r2SCAN+rVV10 predicts that SrLa₄Y₃Te₈ (R3̄m) has a convex hull distance ΔE_hull of 32 meV per atom, a crystal binding energy relative to isolated atoms of 4.98 eV/atom, a D(E_F) of 0.59 per eV per atom, a bare Sommerfeld coefficient of 22.1 mJ/(mol K²), a volumetric mass density of 6.25 g/cc and a formation enthalpy with spin-orbit coupling of -1.728 eV/atom.
DFT (r2SCAN) predicts that SrAg₂O₄ (I4₁/a) has a constant-volume heat capacity at 50 K of 26.6 J/(mol K), a constant-volume heat capacity at 100 K of 65.1 J/(mol K), a constant-volume heat capacity at 200 K of 114.1 J/(mol K), a constant-volume heat capacity at 298 K of 139.3 J/(mol K), a constant-volume heat capacity at 600 K of 163.8 J/(mol K) and a constant-volume heat capacity at 1000 K of 170.8 J/(mol K).